Calculated properties

compound & symmetry & system & theory & remark & result \\
\hline
Pt2TiO6 & Pbcn & - & Boltzmann equation in r2SCAN+U & - & coherence fraction κ$_C$/κ$_L$ at room temperature (r2SCAN+U, BTE) 1.44 %; ratio of κ$_{ph}$ along the most conductive direction to that along the least conductive (300 K, Boltzmann equation, r²SCAN+U) 1.97; r2SCAN+U BTE phonon thermal conductivity κ$_{ph}$ in the direction of poorest heat conduction at room temperature 15.84 W/m·K; mean fractional linewidth ⟨Γ/ω⟩ at room temperature from the r2SCAN+U phonon Boltzmann equation 0.88 %; Tr(κ$_{ph}$)/3 at room temperature from the phonon Boltzmann equation at the r2SCAN+U level 24.15 W/m·K \\
AlInZnSe$_4$ & No. 82 & at 600 K & r2SCAN+rVV10 & - & κ$_{ph}$ ∥ a 2.8 W/m·K; lattice thermal conductivity along the b axis 2.8 W/m·K; c-axis lattice thermal conductivity 3.4 W/m·K \\
CsAlSiO4 & Pna21 & - & r²SCAN & - & average QTAIM atomic volume of Cs 35.8 Å^3; average QTAIM atomic volume of Al 3.5 Å^3; average QTAIM atomic volume of Si 2.7 Å^3; average QTAIM atomic volume of O 17.9 Å^3 \\
B1 indium phosphide & - & - & r²SCAN & - & lightness in the CIE L*a*b* color space 76; a* value -3; CIE b* -9; CIELAB chroma C* 9 \\
Ni$_5$MgP & No. 123 & - & r²SCAN & - & DOS at the Fermi level 0.60 per eV per atom \\
Ga$_3$Mg$_3$Sc$_2$ & No. 6 & - & r²SCAN & - & optical reflectivity R at 450 nm 58 %; optical reflectivity R at 550 nm 57 %; optical reflectivity R at 633 nm 58 %; optical reflectivity R at 650 nm 58 % \\
boron selenide & No. 152 & - & r²SCAN & doubtful & electron band mass 1.46 m₀ \\
In$_2$RuZr$_6$ & No. 189 & - & r²SCAN & - & modulus of rigidity (G) 44.3 GPa; tensile modulus 116 GPa; Poisson's ratio 0.31; ρ 7.38 g/cm^3; bulk modulus (K) 104 GPa; universal elastic anisotropy (A$_U$) 0.10 \\
HoNi4As2 & P42/mnm & - & r²SCAN & - & real dielectric function ε$_1$(633 nm) -2.3; ε″(633 nm) 15 \\
Y8PtSb3Te4 & R-3m & - & r2SCAN+rVV10 & - & Sb 5p PDOS per atom integrated over occupied states 3.9; centre of gravity of the occupied Sb 5p states with respect to the Fermi energy -2.80 eV; Te 5s PDOS per atom integrated over occupied states 1.7; centre of gravity of the occupied Te 5s states with respect to the Fermi energy -12.32 eV; Te 5p PDOS per atom integrated over occupied states 4.6; centre of gravity of the occupied Te 5p states with respect to the Fermi energy -3.94 eV \\
CdPb$_2$Se$_3$ & No. 71 & - & DSH+SOC & - & calculated VBM–CBM gap 0.60 eV \\
trigonal Si$_3$N$_4$(10$\bar{1}$0)/tetragonal Ca$_4$Sb$_2$O(001) junction & - & - & r2SCAN+rVV10 & - & work per unit area to separate the interface into two free surfaces 1.76 J/m2; shortest interatomic distance across the interface 2.27 angstrom; interface dipole 0.29 eV \\
WErC$_2$ & No. 62 & p-type carriers & r2SCAN + spin-orbit coupling & The undoped crystal's own electrons and holes change the coefficient by 10 μV/K or more up to 10²¹ per cm³ at 300 K, up to 10²¹ at 600 K and up to 10²¹ at 900 K, and the second set's often at heavier doping and lower temperature too. Those values, of which some even have their sign reversed, hang on the overlap, and on giving electrons and holes the same relaxation time. r2SCAN can close a real gap & Seebeck coefficient S at room temperature and doping concentration 1e+18 cm⁻³ -2 uV/K; Seebeck coefficient S at room temperature and doping concentration 1e+19 cm⁻³ -2 uV/K; Seebeck coefficient S at room temperature and doping concentration 1e+20 cm⁻³ -2 uV/K; Seebeck coefficient S at room temperature and doping concentration 1e+21 cm⁻³ -3 uV/K \\
AlCo$_7$ & No. 225 & +1.5% uniaxial strain along [001] & PBEsol+SOC & - & density of states N(E) averaged over approximately E$_F$ ± 0.2 eV 1.398 states/eV per atom; maximum spin magnetic moment on a single atom 1.581 μ_B; maximum magnitude of the site-projected orbital moment 0.080 μ_B \\
ordered In$_{0.2}$Al$_{0.8}$N & No. 44 & -3% biaxial strain in the (001) plane & PBEsol & - & min. optical phonon freq. at Γ (imag. as negative) 105.7 cm-1; Tr(κ$_L$)/3 at room temperature 85.76 W/m·K; κ$_l$,avg (300 K, no isotope scattering) 86.10 W/m·K \\
WCrLa$_3$O$_6$S$_3$ & No. 176 & neutral V$_\text{La}$, La-rich & r²SCAN & - & defect formation energy (no ionic relaxation) 12.62 eV; change in total magnetization 1 μ_B \\